1. CsLaGe$_{2}$O$_{6}$ (#15): r²SCAN volume of the unit cell (40 atoms) 666.4 Å³
2. CuF (F-43m): LAK unit cell volume 114.2 Å³, number of formula units Z 4
3. Ba$_{3}$ZrSn$_{2}$O$_{9}$ (barium zirconium tin oxide) (#65): rigid-ion Morse (force field) unit-cell volume (30 atoms) 428.7 Å³, volume per atom 14.29 Å³
4. LiCa2ICl4 (P-1): r²SCAN cell volume (16 atoms) 492.6 Å³
5. MgIn$_{2}$Se$_{4}$ (magnesium indium selenide) (#166): r2SCAN+rVV10 cell volume V (hexagonal axes) 569.9 Å³, number of formula units Z 3
6. LuRhSe$_{3}$ (lutetium rhodium selenide) (#62): r²SCAN volume of the conventional unit cell (20 atoms) 408.4 Å³
7. Y-Ir-Zn compound Y$_{3}$Ir$_{3}$Zn (#63): r²SCAN unit cell volume 574.6 Å³, number of atoms in the cell 28, volume per atom 20.52 Å³
8. LaCuOS (#129): optB88-vdW volume of the unit cell 135.9 Å³, number of formula units Z 2, volume per atom 16.99 Å³
9. Cr$_{4}$Pd$_{4}$Ga$_{2}$Si$_{5}$ (chromium palladium gallium silicide) (#139): PBE cell volume V (60 atoms) 884.4 Å³, volume per atom 14.74 Å³
10. MoRh (P-6m2): r2SCAN+SOC volume of the unit cell 29.07 Å³, number of atoms in the cell 2
11. Sr$_{2}$MgCl$_{6}$ (strontium magnesium chloride) (#12): r²SCAN unit cell volume (Z = 2) 457.1 Å³
12. K$_{2}$Mo(BO$_{3}$)$_{2}$ (#2): r2SCAN+U volume of the unit cell (Z = 1) 135.5 Å³
13. In2S2Te (I4/mmm): PET-OMat-S (machine-learned potential) (remark: doubtful: it relaxed to a cell whose proportions differ from the given one's by over 8%) volume of the unit cell 246.4 Å³, number of atoms in the cell 10
14. LuO(OH) (#186): r2SCAN+D4 conventional cell volume 80.48 Å³, number of formula units Z 2, volume per atom 10.06 Å³
15. MnSO3F2 (Cc): r2SCAN+U unit cell volume 399.6 Å³, number of formula units Z 4, volume per atom 14.27 Å³
16. AlSiSe (#166): r2SCAN+rVV10 conventional cell volume (hexagonal axes, 18 atoms) 421.5 Å³